DFT results

titanium monoxide in #216 | PBEsol | cell volume V (8 atoms) 96.67 Å³ | volume per atom 12.08 Å³
MoTiCN in Pm | MACE-MPA-0 (machine-learned potential) | volume of the conventional unit cell (8 atoms) 79.50 Å³
LiNi12O13 in R-3 | r2SCAN | unit cell volume (hexagonal axes) 694.2 Å³ | number of atoms in the cell 78 | volume per atom 8.900 Å³
MnP-type iron monophosphide | PBEsol | volume of the unit cell 88.75 Å³ | number of formula units Z 4 | volume per atom 11.09 Å³
Hf2ZrNi in P4/mmm | r2SCAN | unit-cell volume (4 atoms) 76.18 Å³ | volume per atom 19.05 Å³
W2Co3Ag3 in Amm2 | EAM (force field) | volume of the conventional unit cell (16 atoms) 236.7 Å³
Br2 Cl9 I1 Li12 in #12 | MACE-MPA-0 (machine-learned potential) | volume of the unit cell (Z = 2) 899.2 Å³
Ca2 Pt2 Sn1 in #71 | HSE06 | conventional cell volume (Z = 2) 227.5 Å³ | volume per atom 22.75 Å³
Cr2 O13 Ta4 in #12 | PBE | cell volume V (38 atoms) 503.9 Å³
Cu1 Ga1 Zn2 in #194 | r2SCAN | unit cell volume 115.2 Å³ | number of atoms in the cell 8 | volume per atom 14.40 Å³
B1 Cl1 H5 N1 in #36 | r2SCAN+rVV10 | volume of the conventional unit cell (32 atoms) 308.5 Å³ | volume per atom 9.640 Å³
Fr2In2(Te4O10)(TeO3)2 in P-1 | r2SCAN | conventional cell volume 487.2 Å³ | number of atoms in the cell 26